formula & space group & system & method & result & experiment \\
\hline
LiTm2PS2 & R3m & temperature: 300 & Boltzmann equation in r²SCAN & mean κ_lat at T = 300 K obtained by solving the phonon Boltzmann equation with r2SCAN force constants 7.23 W/(m K); lowest directional κL at 300 K (r2SCAN) 2.98 W/(m K); κL,max/κL,min (r2SCAN, 300 K) 3.1; mode-averaged phonon linewidth normalized by frequency at 300 K with the r2SCAN meta-GGA 2.0 %; ratio of coherence conductivity κc to total lattice thermal conductivity κL at 300 K (BTE with the r2SCAN functional) 2 % & - \\
K3AuGe4 & Pmmn & - & Boltzmann equation in r²SCAN & mean κ_lat at T = 300 K obtained by solving the phonon Boltzmann equation with r2SCAN force constants 0.68 W/(m K) & - \\
RbAgZnTe2 & P21/c & temperature: 300 & Boltzmann equation in r²SCAN+rVV10 & mean κ_lat at T = 300 K obtained by solving the phonon Boltzmann equation with r2SCAN force constants 0.49 W/(m K); lattice contribution to the thermal conductivity along the least conducting axis at 300 K, calculated by solving the BTE with the r²SCAN functional 0.42 W/(m K); anisotropy factor κ_lat(max)/κ_lat(min) at T = 300 K from the BTE with the r2SCAN meta-GGA 1.30; mode-averaged phonon linewidth normalized by frequency at 300 K in r2SCAN with van der Waals corrections 5.5 %; wave-like tunneling fraction of the lattice thermal conductivity at 300 K from r2SCAN with van der Waals corrections 33 % & - \\
tetragonal MgF2 & - & - & Boltzmann equation in r²SCAN & mean κ_lat at T = 300 K obtained by solving the phonon Boltzmann equation with r2SCAN force constants 22.31 W/(m K) & thermal conductivity 15 W/(m K) (293 K) \\